Calculated properties

Within r2SCAN, Hf₄C₂AsP in P-6m2, no. 187 is found to have an interband ε2 (3 eV) of 16 and an interband ε2 (5 eV) of 9.1.
Y₂Hf₂O₅S₂ in I4/mmm, no. 139 was studied in r2SCAN, where its electron density of states mass equals 1.0 m_e, its effective density of conduction states at 300 K equals 2.6e+19 per cm³, its distance to the next conduction band equals 0.19 eV, its hole mass equals 0.83 m_e, its hole density of states mass equals 2.6 m_e and its effective density of valence states at 300 K equals 1e+20 per cm³.
potassium iododichloride in R-3m, no. 166 was studied in rSCAN, where its calculated smallest direct gap equals 2.810 eV.
Within r2SCAN, Ba7Sr in Fm-3m is found to have a shear modulus of 3.9 GPa, a Young's modulus of 10.2 GPa, a Poisson ratio of 0.30, a density of 3.31 g/cm³, a hydrostatic bulk modulus of 8.4 GPa and a universal anisotropy index of 7.1.
Within PBEsol, CuPt-ordered GaAlAs2 in R3m is found to have a lowest optical phonon at the zone centre (negative if imaginary) of 63.07 cm⁻¹, a mean lattice thermal conductivity at 300 K of 34.97 W/(m K), a lattice thermal conductivity across the c axis at 300 K of 36.40 W/(m K), a lattice thermal conductivity along the c axis at 300 K of 32.10 W/(m K) and a mean lattice thermal conductivity at 300 K with a single isotope of each element of 35.42 W/(m K). In experiments on Al0.5Ga0.5As (alloy, F-43m), the thermal conductivity is 11 W/(m K) (alloy).
RaMgGe in P4/nmm, no. 129 was studied in r2SCAN, where its calculated band gap equals 0.00 eV.
Ca3Cu2Zn in P4/mmm was studied in r2SCAN, where its resistivity times mean free path along worst axis equals 10.2 ×10⁻¹⁶ Ω m².
Within r2SCAN, MnFe₂ in C2/m, no. 12 is found to have a largest spin moment within a sphere of 3.26 μB.
Within r2SCAN with HSE06 band edges, the V_Zn defect in zinc monoxide in P6₃mc, no. 186 (site 2b at 1/3 2/3 0.83) (remark: further charges may be stable) is found to have a transition level above valence band (-1/-2) of 1.70 eV and a transition level below conduction band (-1/-2) of 0.74 eV.
Ta₂NiRh₅ in Pbam, no. 55 was studied in r2SCAN, where its net moment equals 0.04 μB/atom.
palladium monocarbide in P3, no. 143 was studied in r2SCAN+rVV10, where its energy of formation equals 0.07 eV/atom.
Ru₂Ni₃AlSi₄ in Cmmm, no. 65 was studied in PBEsol+DMFT, where its largest lasting moment of a d shell in the paramagnet equals 0.033 μB, its largest instantaneous moment of a d shell equals 1.397 μB and its mass enhancement of the quasiparticles equals 1.101.
The O_Te defect in SiAsTe₃ in R-3, no. 148 (in the growth that favours it most) was studied in r2SCAN+rVV10 with HSE06 band edges (remark: further charges may be stable), where its formation energy with Fermi level at valence band top (charge 0) equals 2.61 eV and its formation energy with Fermi level at valence band top (charge -2) equals 4.12 eV.
Within r2SCAN, caesium aluminate in Fd-3m, no. 227 is found to have a bulk modulus of 102 GPa.
Within the study of a defect in HSE06 (with r2SCAN's lattice and size correction), O on Zr's site in Er4Zr3O12 in P-1 (remark: 4f levels left out) is found to have a defect's donor level by HSE06, below the conduction-band bottom of 4.42 eV, a defect's acceptor level by HSE06, above the valence-band top of 1.47 eV and a defect's deepest level by HSE06, from the nearer band edge of 2.88 eV.
Sn₃(AsO₄)F₃ in R3, no. 146 was studied in r2SCAN (remark: has imaginary modes), where its most imaginary phonon frequency equals -16 cm-1, its highest phonon frequency equals 874 cm-1 and its highest longitudinal phonon frequency at gamma equals 874 cm-1.
Co2NiAl5 in R-3m was studied in r2SCAN, where its density of states within about 0.4 eV of the Fermi level equals 0.624 states/eV per atom, its spin polarisation near the Fermi level equals -47.34 % and its largest spin moment on one atom equals 1.779 μB.
Within r2SCAN, Zr₃IrCu₂ in Cmmm, no. 65 is found to have a permittivity at 633 nm (ε1) of -7.7 and a permittivity at 633 nm (ε2) of 16.
Within r2SCAN with HSE06 band edges, BAs(110) covered by Ni₂Si (remark: this method failed a lab check: a barrier's change between two contacts on one III–V crystal; this method failed a lab check: a barrier's change between two nitrides or other such compounds on Si or Ge) is found to have an electron barrier of 1.35 eV and a hole barrier of 0.412 eV.
N on S's site in NbS3-I in P-1 (site 2i at 0.04 0.13 0.84, in the growth that favours it most) was studied in r2SCAN+rVV10 with HSE06 band edges, where its formation energy with Fermi level in mid gap equals 1.93 eV.
Within LDA, In₂Te in C2/m, no. 12 (-1.5% biaxial strain in the (001) plane) (remark: doubtful) is found to have an energy relative to the unstrained cell of 4.523 meV/atom and a mean in-plane stress, positive in tension of -1.791 GPa.
Within r2SCAN+U, SrV₂O₄ in I4₁/amd, no. 141 is found to have a largest atomic moment of 1.58 μB, a magnetisation of 0.52 T and a lead of parallel spins over the best other order of 5 meV per magnetic atom.
Mn₂SiO₅ in P-1, no. 2 was studied in r2SCAN+U, where its net moment equals 0.00 μB/atom.
Cd4SbAsI2 in I-4 was studied in SCAN+rVV10, where its volume equals 34.9 Å³/atom.